Interstitial H in MgSn2O3 (space group Pnma) (in the growth that favours it most) was studied in r²SCAN with HSE06 band edges, where its formation energy ΔE$_{f}$ with the Fermi level at the center of the bandgap equals 1.39 eV.

Within r²SCAN+rVV10 with HSE06 band edges, C substituting for As in CaAl2Si2-type As$_{2}$BaMg$_{2}$ (defect formation energy minimized over growth conditions) is found to have a formation energy ΔE$_{f}$ with the Fermi level at the center of the bandgap of 2.36 eV.

A Pt monovacancy in Ba$_{2}$O$_{6}$PtZr (space group #225) (defect formation energy minimized over growth conditions) was studied in r²SCAN with HSE06 band edges (remark: further charges may be stable), where its formation energy ΔE$_{f}$ with the Fermi level at the center of the bandgap equals 3.49 eV.

O vacancy in Mg2B2O5 (space group P-1) (site 2i at 0.06 0.86 0.3, in the growth that favours it most) was studied in r²SCAN with HSE06 band edges, where its formation energy ΔE$_{f}$ with the Fermi level at the center of the bandgap equals 1.77 eV.

Interstitial O in Ba2WO3F4 (space group Cc) (in the growth that favours it most) was studied in r²SCAN with HSE06 band edges, where its formation energy ΔE$_{f}$ with the Fermi level at the center of the bandgap equals 2.27 eV.

Within r²SCAN with HSE06 band edges, a Sc monovacancy in N$_{3}$Sc$_{2}$Y (space group #164) (defect formation energy minimized over growth conditions) (remark: further charges may be stable) is found to have a formation energy ΔE$_{f}$ with the Fermi level at the center of the bandgap of 6.31 eV.

Within r²SCAN+rVV10 with HSE06 band edges, Ba on Ag's site in BaYAgSe3 (space group Cmcm) (in the growth that favours it most) is found to have a formation energy ΔE$_{f}$ with the Fermi level at the center of the bandgap of 4.34 eV.

Within r²SCAN with HSE06 band edges, O substituting for F in CaCuFS (space group #129) (defect formation energy minimized over growth conditions) is found to have a formation energy ΔE$_{f}$ with the Fermi level at the center of the bandgap of -0.23 eV.

K substituting for Ba in AsBaFMg (space group #129) (defect formation energy minimized over growth conditions) was studied in r²SCAN with HSE06 band edges, where its formation energy ΔE$_{f}$ with the Fermi level at the center of the bandgap equals 0.53 eV.

A Sb monovacancy in GaNi$_{2}$SbTi$_{2}$ (space group #122) (defect formation energy minimized over growth conditions) was studied in r²SCAN with HSE06 band edges (remark: further charges may be stable), where its formation energy ΔE$_{f}$ with the Fermi level at the center of the bandgap equals 3.58 eV.

Within r²SCAN with HSE06 band edges, Ca on Sc's site in CaSc2S4 (space group Pnma) (site 4c at 0.06 0.25 0.39, in the growth that favours it most) (remark: further charges may be stable) is found to have a formation energy ΔE$_{f}$ with the Fermi level at the center of the bandgap of 0.50 eV.

Within r²SCAN with HSE06 band edges, a S monovacancy in Al$_{2}$S$_{4}$Sr (space group #70) (Wyckoff site 32h, x = 0.0, y = 0.25, z = 0.67, growth conditions giving the lowest defect formation energy) (remark: further charges may be stable) is found to have a formation energy ΔE$_{f}$ with the Fermi level at the center of the bandgap of 1.77 eV.